Task: estimate the r2SCAN result for orthorhombic AlBNP (Pmm2) (-3% biaxial strain in the (010) plane) (remark: without LO-TO splitting).
Answer: maximum zone-center phonon frequency (no LO-TO splitting) 832 cm-1

Q: What does r2SCAN give for tetragonal Sc5Rh4Ga (P4/mmm)?
A: The width of the photon-energy range with hyperbolic dispersion is 0.00 eV and the mean imaginary part of the interband dielectric function from 800 to 2500 nm is 45.

Q: What does DD-RSH-CAM give for niobium replacing titanium (NbTi) in orthorhombic Ba2TiS4 (Pnma) (remark: further charges may be stable)?
A: The transition level ε(+/0) measured from the VBM is 2.63 eV, the transition level ε(+/0) measured down from the CBM is 0.95 eV, the transition level ε(0/-) measured from the VBM is 3.29 eV and the transition level ε(0/-) measured down from the CBM is 0.29 eV.

Task: estimate the r2SCAN result for the 193Ir Mössbauer spectrum of CoRh2Ir (Pmmm).
Answer: δIS (Ir, rel. to Ir metal) 0.72 mm/s